Computed values

- TlCd(NO2)3 (R3): DFT-r2SCAN electron Fröhlich coupling constant 9.03, hole polaron coupling constant (Froehlich alpha) 8.95, average LO phonon energy 21 meV
- Cs2SnF6 (P-3m1): DFT-r2SCAN electron Fröhlich coupling constant 5.66, hole polaron coupling constant (Froehlich alpha) 29.6, average LO phonon energy 27 meV
- lanthanum scandium oxide (La3ScO6) (Cmc21): DFT-r2SCAN electron Fröhlich coupling constant 3.07, E_b (electron polaron) 198 meV, hole polaron coupling constant (Froehlich alpha) 5.56, average LO phonon energy 62 meV
- magnesium perchlorate (Mg(ClO4)2) (P21/c): DFT-r2SCAN electron Fröhlich coupling constant 2.71, E_b (electron polaron) 180 meV, electron effective mass including polaronic renormalisation 1.2 m0, average LO phonon energy 64 meV